Calculated properties

DFT (PBEsol) run on orthorhombic RbMgAuTe2 (Cmme, No. 67) finished: unit cell volume = 658.0 Å³, number of atoms in the cell = 20
DFT (PBEsol) run on hexagonal Ta2NiAl3 (P6_3/mmc, No. 194) finished: unit cell volume = 173.4 Å³, number of formula units Z = 2
SevenNet-l3i5 (machine-learned potential) run on rhombohedral ordered CdS0.5Te0.5 (R3m, No. 160) finished: volume of the unit cell (hexagonal axes) = 1116 Å³, number of atoms in the cell = 36, volume per atom = 31.01 Å³
DFT (PBEsol) run on tetragonal Tl2Te5 (I4/m, No. 87) finished: cell volume = 469.5 Å³, number of formula units Z = 2